Crystal & Space group & System & Functional & Remark & Result \\
\hline
magnesium cadmium telluride MgCdTe$_2$ & P$\bar{4}$m2, #115 & tellurium-on-cadmium antisite defect & r2SCAN+rVV10 with HSE06 band edges & further charges may be stable & 0–0 transition energy for hole capture starting from charge state -2 1.66 eV; reorganisation energy λ for hole capture by a centre of charge -2 0.39 eV; average phonon energy for hole capture in charge state -2 16 meV; lower-bound estimate of the Huang–Rhys parameter S for hole trapping in charge state -2 24.5; classical barrier ΔE$_b$ for non-radiative hole capture in the -2 charge state 1.02 eV; emission peak energy for radiative hole capture in charge state -2 1.27 eV \\
AlSiCN & P3m1 & - & WC & doubtful: it includes the strain energy of another functional's geometry & ΔE$_f$ -0.8 eV/atom \\
CeRu₂Si₂ & I4/mmm, no. 139 & - & GGA-PBEsol & - & ΔE$_f$ -0.9 eV/atom \\
barium antimonide BaSb$_4$ & P2$_1$/c, #14 & - & GGA-PBEsol & without LO-TO splitting & highest Γ-point phonon frequency 176 1/cm \\
SbN$_2$F$_5$ & Immm, #71 & negative charge carriers (e⁻) & HSE06 + SOC & - & S (300 K, doping 1e+18 cm⁻³) -531 uV/K; S (300 K, doping 1e+19 cm⁻³) -334 uV/K; S (300 K, doping 1e+20 cm⁻³) -153 uV/K; S (300 K, doping 1e+21 cm⁻³) -46 uV/K \\
SrMgCuSn2 & I-4m2 & - & r²SCAN & - & mean interband ε″ (800–2500 nm) 13 \\
rubidium cadmium tin oxide Rb$_2$CdSnO$_4$ & I$\bar{4}$, #82 & - & r2SCAN shifted to the HSE06 gap & - & zero-frequency electronic refractive index 1.79; high-frequency relative permittivity 3.19; n at 589 nm 1.84; Δn (long-wavelength limit) 0.044; birefringence at 589 nm 0.039; Abbe number V$_d$ 18 \\
orthorhombic Sb2Se3 & Pnma & holes & r2SCAN + SOC & The undoped crystal's own electrons and holes change the coefficient by 10 μV/K or more up to 10¹⁸ per cm³ at 900 K, and the second set's often at heavier doping and lower temperature too. Those values hang on the gap, and on giving electrons and holes the same relaxation time. r2SCAN usually makes a gap too narrow. HSE06 gives these bands a gap of 1.31 eV & max. power factor/τ (T = 300 K) 10 ×10¹⁰ W/(m K² s); max. power factor/τ (T = 600 K) 18 ×10¹⁰ W/(m K² s); max. power factor/τ (T = 900 K) 30 ×10¹⁰ W/(m K² s) \\
Ti$_2$Nb$_3$Cu$_2$ intermetallic & C2/m, #12 & - & r²SCAN & - & unscreened plasma frequency 3.69 eV; square root of the mean-square Fermi velocity 3.02 ×10⁵ m/s; product of electrical resistivity ρ and carrier mean free path λ 12.0 ×10⁻¹⁶ Ω m²; minimum unscreened plasma frequency 3.27 eV; highest plasma frequency ω$_p$ in any direction 4.11 eV; ρλ along the most favorable axis 9.88 ×10⁻¹⁶ Ω m² \\
SrPaNb2O8 & I-4 & - & r²SCAN & - & effective mass of electrons 12.00 m_e \\
Na$_2$Li$_2$B$_2$O$_5$ & Cmcm, #63 & - & r²SCAN & - & mean vibrational wavenumber of the Na sublattice 193 1/cm; mean vibrational wavenumber of the Li sublattice 453 1/cm; mean vibrational wavenumber of the B sublattice 906 1/cm; mean vibrational wavenumber of the O sublattice 483 1/cm \\
HfIr3 & Pm-3m & - & PET-OMAD-S (machine-learned potential) & without LO-TO splitting & highest Γ-point phonon frequency 177 1/cm \\
amorphous HfO2 & - & Si on Hf's site, mean over sites & r²SCAN & the same calculation in HSE06 failed its lab check; a learned potential made the glass & charge-state transition level (+1/0) referenced to the VBM 0.29 eV; charge-state transition level (0/-1) referenced to the VBM 4.16 eV; charge-state transition level (-1/-2) referenced to the VBM 3.65 eV; charge-state transition level (0/-2) referenced to the VBM 3.90 eV \\
strontium zinc fluoride SrZnF$_4$ & I4$_1$/a, #88 & - & r²SCAN & - & shear elastic modulus 20.0 GPa; E-modulus 54.4 GPa; Poisson coefficient 0.36; density 4.41 g/cm³; bulk modulus under hydrostatic loading 65.7 GPa; elastic anisotropy (universal index) 1.6 \\
barium copper ruthenium oxide Ba$_3$CuRu$_2$O$_9$ & C2/m, #12 & - & HSE & - & calculated electronic band gap 2.3 eV \\
SiS$_2$ & P3$_2$21, #154 & under 4.5 GPa pressure & LDA & - & lowest q = 0 optical phonon frequency ν$_{opt}$ (minus sign if imaginary) 79.89 1/cm; relative permittivity ε$_r$ (electronic contribution, averaged over directions) 7.380; static refractive index n(0) averaged over directions 2.717; double refraction (n$_e$ − n$_o$) 0.193 \\
rubidium sodium niobium sulfide Rb$_2$NaNbS$_4$ & P$\bar{1}$, #2 & - & r2SCAN+rVV10 shifted to the HSE06 gap & - & zero-frequency electronic refractive index 2.07; high-frequency relative permittivity 4.29; n at 589 nm 2.19; Δn (long-wavelength limit) 0.048; birefringence at 589 nm 0.058; Abbe number V$_d$ 11 \\
LaY$_2$Ni$_4$Zn$_2$ intermetallic & C2/m, #12 & (20$\bar{1}$) face, terminated by Y over Ni & r²SCAN & - & work function φ 2.9 eV \\
FePSe & Immm & on the lattice of TiPSe & MS0 & - & net magnetization 0.8 μB per atom \\
V6WGe & Amm2 & - & r²SCAN & - & mean Bader charge on vanadium atoms 0.39 e; mean Bader charge on tungsten atoms -1.14 e; mean Bader charge on germanium atoms -1.21 e \\
(110) Li$_2$BaSiSe$_4$ surface & I$\bar{4}$2m, #121 & - & r2SCAN+rVV10 & - & specific surface energy 0.6 J/m² \\
orthorhombic SrRuO$_3$ (010)/orthorhombic BaTiO$_3$ (100) junction & - & - & r2SCAN+rVV10 & - & shortest distance across the interface 1.91 Å; interface dipole potential -2.86 eV \\
Ac(OH)$_2$Cl & P2$_1$/m, #11 & - & r²SCAN & - & number of electrons in occupied 6d states per Ac atom 1.1; DOS-weighted average of E − E$_{VBM}$ over occupied Ac 6d states -2.18 eV; number of electrons in occupied 5f states per Ac atom 0.4; DOS-weighted average of E − E$_{VBM}$ over occupied Ac 5f states -1.87 eV; number of electrons in occupied 2p states per O atom 4.9; DOS-weighted average of E − E$_{VBM}$ over occupied O 2p states -2.14 eV \\
Sr$_3$SeO$_6$ & P2$_1$/c, #14 & p-type carriers & HSE06 + SOC & The holes are so heavy that they may hop rather than move in bands, which the calculation assumes & max. power factor/τ (T = 600 K) 11 ×10¹⁰ W/(m K² s); max. power factor/τ (T = 900 K) 14 ×10¹⁰ W/(m K² s) \\